{"formula": "LaVF5", "sg": "C2/c", "xc": "r²SCAN+U", "effective density of valence states at 300 K [per cm³]": 6.6e+20, "distance to the next valence band of its spin [eV]": 0.10}
{"formula": "GaMo4Se4S4", "sg": "F-43m", "xc": "r²SCAN", "effective density of valence states at 300 K [per cm³]": 5.5e+20, "distance to the next valence band of its spin [eV]": 0.04, "distance to the valence top of the other spin [eV]": 0.10}
{"formula": "Na2PuO2Cl4", "sg": "C2/m", "xc": "r²SCAN", "effective density of valence states at 300 K [per cm³]": 8.5e+19, "distance to the next valence band of its spin [eV]": 0.22, "distance to the valence top of the other spin [eV]": 0.37}
{"formula": "CsMoCl6", "sg": "R3m", "xc": "r²SCAN+U+rVV10", "effective density of valence states at 300 K [per cm³]": 7.3e+20, "distance to the next valence band of its spin [eV]": 0.38, "distance to the valence top of the other spin [eV]": 0.44}